DFT results

Task: estimate the r2SCAN+rVV10 result for C20H26Cl6N6O4Pu (P-1).
Answer: energy above the ground-state hull 234 meV/atom, cohesive energy of the solid 4.66 eV/atom, calculated density 2.12 g cm⁻³ and E_form (SOC) -0.436 eV/atom

Q: What does DFT (r2SCAN) give for ScP3O9 (Cc)?
A: The energy above the ground-state hull is 8 meV/atom, the cohesive energy of the solid is 5.74 eV/atom and the calculated density is 2.70 g cm⁻³.
Measurements on ScP3O9 (I-43d) find a density of 2.53 g/cm³ (calculated from X-ray cell).

Q: What does r2SCAN+rVV10 give for Rb2SBr6 (Fm-3m)?
A: The energy above the ground-state hull is 3 meV/atom, the cohesive energy of the solid is 2.46 eV/atom and the calculated density is 4.11 g cm⁻³.

Q: What does r2SCAN+rVV10 give for CuCdCl4 (C2/c)?
A: The energy above the ground-state hull is 26 meV/atom, the cohesive energy of the solid is 2.88 eV/atom and the calculated density is 3.87 g cm⁻³.

Task: estimate the DFT (r2SCAN) result for Rb2PtCl2F4 (I4/mmm).
Answer: energy above the ground-state hull 27 meV/atom, cohesive energy of the solid 3.54 eV/atom, calculated density 4.60 g cm⁻³ and E_form (SOC) -2.077 eV/atom

Task: estimate the DFT (r2SCAN) result for Pr2O2Te (I4/mmm) (remark: 4f levels left out).
Answer: energy above the ground-state hull 0.0 meV/atom, calculated density 6.68 g cm⁻³ and E_form (SOC) -3.124 eV/atom

Task: estimate the r2SCAN+rVV10 result for C5H11NO2S (C2/c).
Answer: energy above the ground-state hull 96 meV/atom, cohesive energy of the solid 4.27 eV/atom and calculated density 1.43 g cm⁻³

Q: What does DFT (r2SCAN) give for CsMgVO4 (P2_1/m)?
A: The energy above the ground-state hull is 35 meV/atom, the cohesive energy of the solid is 5.29 eV/atom and the calculated density is 3.18 g cm⁻³.

Task: estimate the DFT (r2SCAN) result for NaZnAlF6 (P-31c).
Answer: energy above the ground-state hull 5 meV/atom, cohesive energy of the solid 4.54 eV/atom and calculated density 3.53 g cm⁻³

Task: estimate the DFT (r2SCAN) result for AuAlS2 (P6_3/mmc).
Answer: energy above the ground-state hull 0.0 meV/atom, cohesive energy of the solid 4.09 eV/atom, calculated density 6.17 g cm⁻³ and E_form (SOC) -0.846 eV/atom

Q: What does r2SCAN+rVV10 give for C26H26O8 (P-1)?
A: The energy above the ground-state hull is 181 meV/atom, the cohesive energy of the solid is 5.03 eV/atom and the calculated density is 1.44 g cm⁻³.

Q: What does DFT (r2SCAN) give for 6H-perovskite Ba3ZnIr2O9?
A: The energy above the ground-state hull is 9 meV/atom, the cohesive energy of the solid is 5.10 eV/atom, the calculated density is 8.16 g cm⁻³ and the E_form (SOC) is -1.945 eV/atom.

Q: What does r2SCAN+rVV10 give for Co(C10H8N2)(C2O4) (C2)?
A: The energy above the ground-state hull is 207 meV/atom, the cohesive energy of the solid is 5.38 eV/atom and the calculated density is 1.54 g cm⁻³.

Q: What does DFT (r2SCAN) give for CuAuSeS3 (P21/m)?
A: The energy above the ground-state hull is 40 meV/atom, the cohesive energy of the solid is 3.22 eV/atom, the calculated density is 5.93 g cm⁻³ and the E_form (SOC) is -0.108 eV/atom.

Q: What does r2SCAN+rVV10 give for TlHg2TcF6 (P21/m)?
A: The energy above the ground-state hull is 67 meV/atom, the cohesive energy of the solid is 3.44 eV/atom, the calculated density is 6.92 g cm⁻³ and the E_form (SOC) is -1.834 eV/atom.

Q: What does r2SCAN+rVV10 give for AgNbBr6 (R-3)?
A: The energy above the ground-state hull is 16 meV/atom, the cohesive energy of the solid is 3.20 eV/atom and the calculated density is 5.04 g cm⁻³.

Q: What does r2SCAN+rVV10 give for KLiPtCl6 (P312)?
A: The energy above the ground-state hull is 60 meV/atom, the cohesive energy of the solid is 3.22 eV/atom, the calculated density is 3.23 g cm⁻³ and the E_form (SOC) is -1.390 eV/atom.

Task: estimate the r2SCAN+rVV10 result for Mg3PoSe2 (Cc).
Answer: energy above the ground-state hull 36 meV/atom, cohesive energy of the solid 3.41 eV/atom, calculated density 4.18 g cm⁻³ and E_form (SOC) -1.152 eV/atom

Task: estimate the r2SCAN+rVV10 result for Y4Te2SeS4 (C2/m).
Answer: energy above the ground-state hull 11 meV/atom, cohesive energy of the solid 5.45 eV/atom, calculated density 4.66 g cm⁻³ and E_form (SOC) -2.053 eV/atom

Q: What does r2SCAN+rVV10 give for GeSbTe3 (R-3)?
A: The energy above the ground-state hull is 0.0 meV/atom, the cohesive energy of the solid is 2.98 eV/atom, the calculated density is 5.86 g cm⁻³ and the E_form (SOC) is -0.103 eV/atom.

Q: What does DFT (r2SCAN) give for PaNH2 (Pmmn)?
A: The energy above the ground-state hull is 0.0 meV/atom, the cohesive energy of the solid is 5.01 eV/atom, the calculated density is 10.02 g cm⁻³ and the E_form (SOC) is -1.073 eV/atom.

Task: estimate the DFT (r2SCAN) result for CsFeScS3 (Cmcm).
Answer: energy above the ground-state hull 22 meV/atom, cohesive energy of the solid 4.58 eV/atom and calculated density 3.65 g cm⁻³

Q: What does r2SCAN+U give for NaCoPuCl6 (P-31c)?
A: The energy above the ground-state hull is 33 meV/atom and the calculated density is 3.81 g cm⁻³.

Task: estimate the r2SCAN+rVV10 result for RbLiSnAs2 (C2/m).
Answer: energy above the ground-state hull 1 meV/atom, cohesive energy of the solid 2.95 eV/atom, calculated density 4.15 g cm⁻³ and E_form (SOC) -0.537 eV/atom